Simulation summary

At the HSE06+BSE level, GaWO4F (space group P4/nmm, #129) shows an EB of the lowest-lying direct exciton of 1.449 eV, an excitation energy of the lowest-lying bright excitonic state of 4.319 eV and a BSE refractive index at 589 nm of 1.871.